We ran r2SCAN+SOC on electrons as charge carriers in Li3VO4·8H2O in P1, triclinic (remark: The electrons are so heavy that they may hop rather than move in bands, which the calculation assumes) and found that its 900 K Seebeck coefficient when doped to 1e+18 carriers per cubic centimeter is -829 μV K⁻¹, its 900 K Seebeck coefficient when doped to 1e+19 carriers per cubic centimeter is -630 μV K⁻¹, its 900 K Seebeck coefficient when doped to 1e+20 carriers per cubic centimeter is -432 μV K⁻¹ and its 900 K Seebeck coefficient when doped to 1e+21 carriers per cubic centimeter is -228 μV K⁻¹.
When Ag2MnPbSe4 in I-42m is calculated with HSE, the lowest ω_opt(Γ) (< 0 if imaginary) is 34.87 cm^-1.
We ran r²SCAN on LaPdRhSbSn in P4/nmm, tetragonal and found that its shortest Rh–Sb bond length is 2.55 Å, its shortest Rh–Sn bond length is 2.64 Å, its shortest Pd–Sb bond length is 2.70 Å and its shortest La–Sb bond length is 3.43 Å.
When AuNb2Ta in P4mm, tetragonal is calculated with r²SCAN, the bandwidth of hyperbolic dispersion is 0.00 eV and the mean imaginary part of the interband dielectric function from 800 to 2500 nm is 48.
We ran r2SCAN+SOC on Ca2O8Pt3 in R-3m, rhombohedral (remark: The undoped crystal's own electrons and holes change the coefficient by 10 μV/K or more up to 10¹⁸ per cm³ at 900 K, and the second set's often at heavier doping and lower temperature too. Those values hang on the gap, and on giving electrons and holes the same relaxation time. r2SCAN usually makes a gap too narrow. HSE06 gives these bands a gap of 2.98 eV) and found that its 900 K thermoelectric power (TEP) without doping is -434 μV K⁻¹.
We ran r²SCAN on AuLaZn2 in Cmcm, orthorhombic and found that its La 5d orbital occupancy per atom is 2.8, its DOS-weighted average of E − EF over occupied La 5d states is -2.38 eV, its La 4f orbital occupancy per atom is 0.2, its DOS-weighted average of E − EF over occupied La 4f states is -1.78 eV, its Au 5d orbital occupancy per atom is 9.6 and its DOS-weighted average of E − EF over occupied Au 5d states is -4.96 eV.
When hafnium selenite in P-3, trigonal is calculated with r2SCAN+rVV10, the magnetic moment is 0.00 Bohr magnetons per atom.
We ran HISS on Co2Ni8Pt in C2/m, monoclinic (remark: doubtful: the cells may be in different spin or electronic states, so their differences needn't come from the stated change) and found that its spin polarization near the Fermi level is -25.13 % and its highest spin moment of any atom is 2.264 μB.
When K2O8W in R-3c, rhombohedral is calculated with r²SCAN, the mean Bader charge on potassium atoms is 0.90 e, the mean Bader charge on tungsten atoms is 3.05 e and the mean Bader charge on oxygen atoms is -0.61 e.
We ran r²SCAN on Li7O2 in P-3m1, trigonal and found that its volume per atom is 12.5 A^3/atom.
When Sr4IrO6 in R-3c is calculated with r²SCAN, the highest spin moment of any atom is 0.517 μB.
We ran r2SCAN+rVV10 on AsCsLi2 in Pmmn, orthorhombic and found that its n-type DOS effective mass is 0.28 m0, its conduction band effective density of states Nc at room temperature is 3.7e+18 cm⁻³, its energy of the next conduction band above the lowest one is 0.44 eV, its hole mass is 0.60 m0, its valence-band density-of-states effective mass is 1.6 m0 and its effective DOS Nv (T = 300 K) is 4.9e+19 cm⁻³.